Simulation summary

Crystal & Symmetry & Case & Theory & Long-wavelength refractive index (HSE06-IPA) & Long-wavelength birefringence in the independent-particle approximation with HSE06 bands \\
\hline
Ga$_{3}$K$_{2}$ & I4/mmm & wavelength: 589 & HSE06 with independent particles, at long wavelengths & 3.822 & 0.311 \\